Computed values

1. Y3Fe5GeO14 (space group P3): PBE+U unit cell volume (Z = 1) 290.0 Å³, volume per atom 12.61 Å³
2. Ba2ScHfO6 (space group Fm-3m): OFR2 unit cell volume (40 atoms) 574.3 Å³
3. YSc3GaN5 (space group Imm2): PBEsol unit cell volume 231.4 Å³, number of atoms in the cell 20
4. V6CoPd (space group Pm-3): SCAN unit cell volume 102.8 Å³, number of formula units Z 1
5. Pr3MoO7 (space group P2_12_12_1): r2SCAN+U unit cell volume 645.0 Å³, number of atoms in the cell 44, volume per atom 14.66 Å³
6. BaY3F11 (space group P-1): r2SCAN unit cell volume (30 atoms) 405.9 Å³
7. ZrWCu6 (space group Pmm2): MACE-MPA-0 (machine-learned potential) unit cell volume 109.0 Å³, number of atoms in the cell 8
8. B1 sodium hydride: vdW-DF-cx unit cell volume 116.2 Å³, number of formula units Z 4
9. Zr3In (space group Pmmm): optB86b-vdW unit cell volume 88.51 Å³, number of formula units Z 1
10. Mn7O6Cl2 (space group P2): r2SCAN+U unit cell volume (Z = 1) 237.6 Å³
11. Ac3RhO7 (space group Cmcm): r2SCAN unit cell volume (Z = 4) 686.8 Å³
12. Ba3Mg2Cu2As4 (space group P-3m1): PET-OMat-S+D3(BJ) (machine-learned potential) unit cell volume 279.3 Å³, number of atoms in the cell 11, volume per atom 25.39 Å³
13. Al4Ga4P3As4Sb (space group Pm): PET-OMat-S+D3(BJ) (machine-learned potential) unit cell volume 360.1 Å³, number of formula units Z 1
14. BaGeAs2 (space group I-42d): r2SCAN+rVV10 unit cell volume 446.9 Å³, number of formula units Z 4
15. stannite Cu2CdSiTe4: r2SCAN+rVV10 unit cell volume 440.8 Å³, number of atoms in the cell 16
16. galena (lead monosulfide) (space group Fm-3m): r2SCAN unit cell volume (Z = 4) 213.2 Å³